Calculated properties

At the PBEsol+DMFT level, Co7Ti2 (C2/m) shows a Sommerfeld coefficient of 94.23 mJ/(mol K²). At the r2SCAN level, Ag3Ga3Sn (P63/mmc) shows an energy above the ground-state hull of 120 meV/atom, a cohesive energy per atom of 2.80 eV per atom, an electronic density of states at the Fermi level N(EF) of 0.42 per eV per atom, a bare Sommerfeld coefficient of 6.93 mJ/(mol K²), a D_calc of 7.85 g/cc and a SOC-corrected formation energy of 0.113 eV per atom. According to self-consistent phonons (a learned potential corrected by r2SCAN, on DFT's structure as the potential relaxed it when warm), Be2As2O7 (P-1) (temperature: 300) has a vibrational free energy F_vib at room temperature (SCPH, r²SCAN-corrected ML potential) of 82.7 meV/atom, a SCPH phonon entropy Sph(300 K) from an ML potential with an r²SCAN correction of 125 J/(mol K), an onset temperature of phonon stability (SCPH, ML potential corrected to r²SCAN) of 0.0 K and a σ^A (300 K, SCPH, r2SCAN-corrected MLIP, no zero-point motion) of 0.17. According to r2SCAN, Cu6Pd6Y (Immm) has an energy above the ground-state hull of 2 meV/atom, a cohesive energy per atom of 4.35 eV per atom, an electronic density of states at the Fermi level N(EF) of 0.32 per eV per atom, a bare Sommerfeld coefficient of 9.8 mJ/(mol K²) and a D_calc of 9.96 g/cc. According to r2SCAN, AlNiAu2 (P4mm) has an energy above the ground-state hull of 62 meV/atom, a cohesive energy per atom of 4.05 eV per atom, an electronic density of states at the Fermi level N(EF) of 0.34 per eV per atom, a bare Sommerfeld coefficient of 3.20 mJ/(mol K²), a D_calc of 13.53 g/cc and a SOC-corrected formation energy of -0.285 eV per atom. At the r2SCAN+rVV10 level, Au2SbF8 (C2/m) shows an energy above the ground-state hull of 72 meV/atom, a cohesive energy per atom of 3.29 eV per atom, an electronic density of states at the Fermi level N(EF) of 0.06 per eV per atom, a bare Sommerfeld coefficient of 1.5 mJ/(mol K²), a D_calc of 7.10 g/cc and a SOC-corrected formation energy of -1.697 eV per atom. According to r2SCAN, BeCdSn2P4 (I-4) has a vibrational entropy at 50 K of 25.6 J/(mol K), a vibrational entropy at 100 K of 71.2 J/(mol K), a vibrational entropy at 200 K of 155.2 J/(mol K), a vibrational entropy at 298 K of 220.0 J/(mol K), a vibrational entropy at 600 K of 349.6 J/(mol K) and a vibrational entropy at 1000 K of 448.8 J/(mol K). At the PBEsol+DMFT level, NiCrSrP2 (I-4m2) shows a Sommerfeld coefficient of 10.375 mJ/(mol K²). According to PET-OMAD-S (machine-learned potential), antifluorite Mg2Ge has an orientation-averaged linear thermal expansion coefficient αL(300 K) of 20.49 10⁻⁶/K, a mean Gruneisen parameter ⟨γ⟩ (300 K) of 1.669, a constant-pressure heat capacity (Cp) at room temperature of 71.79 J/(mol K) and an entropy S at T = 298.15 K of 91.71 J/(mol K). When it is measured, the linear thermal expansion coefficient is 15 10⁻⁶/K (300 K), the Grüneisen parameter is 1.38 (high-temperature value, thermal expansion), the heat capacity is 16.62 cal/(mol K) (298 K) and the standard entropy is 20.67 cal/(mol K) (298 K). At the r2SCAN+rVV10 level, Sn2MgSe4 (C2/m) shows a molar heat capacity at constant volume at 50 K of 76.3 J/(mol K), a molar heat capacity at constant volume at 100 K of 130.9 J/(mol K), a molar heat capacity at constant volume at 200 K of 161.0 J/(mol K), a molar heat capacity at constant volume at 298 K of 168.0 J/(mol K), a molar heat capacity at constant volume at 600 K of 172.9 J/(mol K) and a molar heat capacity at constant volume at 1000 K of 174.3 J/(mol K). According to r2SCAN, PdRhCo2 (P4/mmm) has an energy above the ground-state hull of 49 meV/atom, a cohesive energy per atom of 4.72 eV per atom, an electronic density of states at the Fermi level N(EF) of 0.73 per eV per atom, a bare Sommerfeld coefficient of 6.88 mJ/(mol K²) and a D_calc of 10.44 g/cc. According to r2SCAN, PbGeSbO6 (P-31c) has an energy above the ground-state hull of 54 meV/atom, a cohesive energy per atom of 4.41 eV per atom, an electronic density of states at the Fermi level N(EF) of 0.24 per eV per atom, a bare Sommerfeld coefficient of 5.04 mJ/(mol K²), a D_calc of 7.26 g/cc and a SOC-corrected formation energy of -1.453 eV per atom.